AgAl₃(BO₃)₄ [R32, #155] by DFT-r2SCAN → elastic constant (C11) 412 GPa, elastic constant (C12) 158 GPa, elastic constant (C13) 83.2 GPa, elastic constant (C33) 230 GPa, elastic constant (C44) 70.8 GPa, elastic constant (C14) 16.3 GPa
Zr₂NbRu₃ [Cmmm, #65] by DFT-r2SCAN → elastic constant (C44) 68.7 GPa, elastic constant (C55) 67.9 GPa, elastic constant (C66) 85.7 GPa
Ca₃P₂ (calcium phosphide) [C2/m, #12] by r²SCAN+rVV10 → elastic constant (C11) 58.7 GPa, elastic constant (C12) 42.8 GPa, elastic constant (C13) 16.2 GPa, elastic constant (C22) 84.0 GPa, elastic constant (C23) 30.9 GPa, elastic constant (C33) 98.2 GPa
C₆H₆CdINO₃ [P1̄, #2] by r²SCAN+rVV10 → elastic constant (C24) -1.9 GPa, elastic constant (C25) -2.7 GPa, elastic constant (C26) -15.7 GPa, elastic constant (C34) -1.8 GPa, elastic constant (C35) -4.6 GPa, elastic constant (C36) 0.4 GPa
Sc₂CoNiGa [Imm2, #44] by DFT-r2SCAN → elastic constant (C11) 197 GPa, elastic constant (C12) 86.6 GPa, elastic constant (C13) 91.9 GPa, elastic constant (C22) 160 GPa, elastic constant (C23) 59.1 GPa, elastic constant (C33) 223 GPa
WP₄O₁₂ [C2/c, #15] by r²SCAN+U → elastic constant (C46) 0.3 GPa
LiMnFeF₆ [P321, #150] by r²SCAN+U → elastic constant (C11) 127 GPa, elastic constant (C12) 52.6 GPa, elastic constant (C13) 66.9 GPa, elastic constant (C33) 124 GPa, elastic constant (C44) 51.4 GPa, elastic constant (C14) -6.4 GPa
LaMg₂Zn [F4̄3m, #216] by DFT-r2SCAN → elastic constant (C11) 76.0 GPa, elastic constant (C12) 31.1 GPa, elastic constant (C44) 34.2 GPa
Ca₂Pt₇InP₃ [I4̄m2, #119] by DFT-r2SCAN → elastic constant (C11) 230 GPa, elastic constant (C12) 126 GPa, elastic constant (C13) 128 GPa, elastic constant (C33) 237 GPa, elastic constant (C44) 54.8 GPa, elastic constant (C66) 42.3 GPa
TbMg [Pm3̄m, #221] by DFT-r2SCAN → elastic constant (C11) 50.1 GPa, elastic constant (C12) 35.4 GPa, elastic constant (C44) 39.5 GPa
TiWAs₂ [Imm2, #44] by DFT-r2SCAN → elastic constant (C11) 297 GPa, elastic constant (C12) 148 GPa, elastic constant (C13) 114 GPa, elastic constant (C22) 282 GPa, elastic constant (C23) 107 GPa, elastic constant (C33) 237 GPa
C28H28CdCl2N8 [P-1] by r²SCAN+rVV10 → elastic constant (C45) 0.0 GPa, elastic constant (C46) -0.6 GPa, elastic constant (C56) -0.8 GPa
NiCuGaAl [F-43m] by DFT-r2SCAN → elastic constant (C11) 180 GPa, elastic constant (C12) 146 GPa, elastic constant (C44) 107 GPa
Tl₃Sr₂USe₆ [C2/m, #12] by r²SCAN+rVV10 → elastic constant (C44) 23.2 GPa, elastic constant (C55) 25.0 GPa, elastic constant (C66) 20.1 GPa, elastic constant (C15) -8.4 GPa, elastic constant (C25) 9.1 GPa, elastic constant (C35) 1.0 GPa
ordered Sc₂Hf₀.₅Zr₀.₅ [C2/c, #15] by DFT-r2SCAN → elastic constant (C11) 140 GPa, elastic constant (C12) 35.4 GPa, elastic constant (C13) 34.4 GPa, elastic constant (C22) 116 GPa, elastic constant (C23) 41.4 GPa, elastic constant (C33) 128 GPa
BaPd4B [Pnma] by DFT-r2SCAN → elastic constant (C11) 163 GPa, elastic constant (C12) 70.3 GPa, elastic constant (C13) 88.6 GPa, elastic constant (C22) 171 GPa, elastic constant (C23) 68.4 GPa, elastic constant (C33) 157 GPa